Formula & Functional & Remark & E$_{c}$ − E$_{F}$ at the interface [eV] & E$_{F}$ − E$_{v}$ at the interface [eV] \\
\hline
Au3Cu on In2AsP(001) & r²SCAN with HSE06 band edges & this method failed its lab check & 0.07 & 0.68 \\
cubic PdCu$_{3}$(110)/cubic CdS(110) interface & r²SCAN+rVV10 with HSE06 band edges & this method failed a lab check: a barrier's change between two metals on one substrate & 0.47 & 1.64 \\
cubic SrTl(110)/monoclinic SrNb$_{2}$O$_{6}$(010) interface & r²SCAN+rVV10 with HSE06 band edges & this method failed a lab check: a barrier's change between two metals on one substrate & 0.252 & 4.26 \\
Nb$_{5}$Si$_{3}$/3C-SiC(110) interface & r²SCAN with HSE06 band edges & this method failed its lab check & 0.42 & 1.80 \\